r²SCAN and r²SCAN+rVV10 predicts that Rb2HgSnTe4 in I-42m, #121 has a refractive index n⊥ for polarisation normal to c of 2.530 and a refractive index for light polarized along the c axis of 3.106.
r2SCAN predicts that ZnTi(SO4)3 in R3c, #161 has a refractive index n⊥ for polarisation normal to c of 1.769 and a refractive index for light polarized along the c axis of 1.795.
r2SCAN predicts that 3R-MoSeS in R3m has a refractive index n⊥ for polarisation normal to c of 3.955 and a refractive index for light polarized along the c axis of 2.551.
r2SCAN predicts that BaGa2O4 in P6_322, #182 has a refractive index n⊥ for polarisation normal to c of 1.797 and a refractive index for light polarized along the c axis of 1.780.